compound & space group & theory & result \\
\hline
SnGe3Si6 & R3m & r2SCAN0 & cell volume (hexagonal axes) 657.6 Å³; number of atoms in the cell 30; volume per atom 21.92 Å³ \\
CsNbF6 & R-3 & PET-MAD-S 1.6 (machine-learned potential) & cell volume (hexagonal axes) 435.9 Å³; number of atoms in the cell 24 \\